{"compound": "triclinic Mo7Si15O41(BO3)(PO4)", "space_group": "#1", "method": "r2SCAN+U", "unit cell volume [Å³]": 857.5, "number of formula units Z": 1}
{"compound": "monoclinic Bi9Sb", "space_group": "#8", "method": "r2SCAN+rVV10", "volume of the unit cell (Z = 2) [Å³]": 702.6}
{"compound": "trigonal InGaAs2", "space_group": "#156", "method": "LDA", "conventional cell volume [Å³]": 99.58, "number of formula units Z": 1}
{"compound": "tetragonal perovskite SnTiO3", "method": "GGA-PBEsol", "volume of the unit cell [Å³]": 64.78, "number of formula units Z": 1}
{"compound": "hexagonal Ni3AuInBi", "space_group": "#187", "method": "r²SCAN", "cell volume V (6 atoms) [Å³]": 99.13}
{"compound": "cubic SrIrP", "space_group": "#198", "method": "r2SCAN+rVV10", "unit-cell volume (12 atoms) [Å³]": 252.4, "volume per atom [Å³]": 21.03}
{"compound": "orthorhombic Zr2Zn3", "space_group": "#43", "method": "PET-OMat-S (machine-learned potential)", "conventional cell volume [Å³]": 719.9, "number of formula units Z": 8, "volume per atom [Å³]": 18.00}
{"compound": "tetragonal Ga4PAsSb2", "space_group": "#121", "method": "r²SCAN", "conventional cell volume [Å³]": 799.1, "number of atoms in the cell": 32}
{"compound": "(As4S4)(SBr2)", "space_group": "P1", "method": "r2SCAN+D4", "cell volume V (11 atoms) [Å³]": 316.0, "volume per atom [Å³]": 28.73}
{"compound": "α-calcium hydride", "method": "LDA", "unit-cell volume [Å³]": 131.2, "number of formula units Z": 4, "volume per atom [Å³]": 10.93}
{"compound": "Mg2CdTeSe2", "space_group": "Cc", "method": "r2SCAN+rVV10", "volume of the conventional unit cell [Å³]": 692.4, "number of atoms in the cell": 24}
{"compound": "orthorhombic Li2BiSbS4", "space_group": "#51", "method": "r²SCAN", "cell volume V (16 atoms) [Å³]": 331.6, "volume per atom [Å³]": 20.72}
{"compound": "monoclinic NiPt4", "space_group": "#12", "method": "PET-OMat-S (machine-learned potential)", "unit-cell volume (10 atoms) [Å³]": 147.8}
{"compound": "Ra2BiFeO6", "space_group": "Fm-3m", "method": "r2SCAN+U", "cell volume [Å³]": 586.8, "number of formula units Z": 4, "volume per atom [Å³]": 14.67}
{"compound": "InTeF7", "space_group": "P-1", "method": "r2SCAN+rVV10", "cell volume V [Å³]": 280.1, "number of atoms in the cell": 18, "volume per atom [Å³]": 15.56}
{"compound": "BeSnBi2", "space_group": "I-42d", "method": "r2SCAN+rVV10", "unit-cell volume [Å³]": 486.7, "number of atoms in the cell": 16}
{"compound": "klockmannite copper(II) selenide", "space_group": "#194", "method": "HSE", "unit cell volume [Å³]": 243.5, "number of formula units Z": 6}
{"compound": "hexagonal Sc2Ni12Ge7", "space_group": "#174", "method": "r²SCAN", "volume of the conventional unit cell (Z = 1) [Å³]": 272.8}
{"compound": "cubic lithium oxide", "space_group": "#225", "method": "LDA", "unit cell volume [Å³]": 93.92, "number of atoms in the cell": 12}
{"compound": "tetragonal B2Al3As5", "space_group": "#119", "method": "LDA", "cell volume V (Z = 2) [Å³]": 367.9}
{"compound": "monoclinic FeTh3Br3", "space_group": "#11", "method": "r2SCAN+rVV10", "volume of the unit cell (14 atoms) [Å³]": 415.7, "volume per atom [Å³]": 29.69}
{"compound": "monoclinic SrCaAl4Si4", "space_group": "#10", "method": "MACE-MPA-0 (machine-learned potential)", "unit-cell volume [Å³]": 218.0, "number of formula units Z": 1}
{"compound": "Rb2LiRhH6", "space_group": "P-3m1", "method": "r2SCAN+rVV10", "volume of the unit cell [Å³]": 146.0, "number of atoms in the cell": 10}
{"compound": "orthorhombic Ta5MoPt10", "space_group": "#71", "method": "r²SCAN", "cell volume [Å³]": 505.3, "number of atoms in the cell": 32}